Calculated properties

[r2SCAN] NiPd₃O₈ in #12: volume of the conventional unit cell (24 atoms) = 239.5 Å³, volume per atom = 9.980 Å³
[LDA] Tl2MgBr2Cl2 in I4/mmm: unit cell volume (14 atoms) = 373.8 Å³, volume per atom = 26.70 Å³
[PBE] D0a MoNi₃: volume of the unit cell = 95.19 Å³, number of formula units Z = 2
[r2SCAN] LuScB₂O₆ in #148: unit cell volume (hexagonal axes) = 320.7 Å³, number of formula units Z = 3
[PET-OMat-S (machine-learned potential)] Sr₂Ag₅Zn₅ in #183: volume of the conventional unit cell (12 atoms) = 249.9 Å³
[PBEsol] hexagonal nickel monotelluride: cell volume (4 atoms) = 70.73 Å³
[MS0] Ti₂Mg in #139: volume of the unit cell (6 atoms) = 113.3 Å³
[r2SCAN+rVV10] BaAu₂S₈O₂₈ in #97: conventional cell volume (78 atoms) = 1221 Å³, volume per atom = 15.66 Å³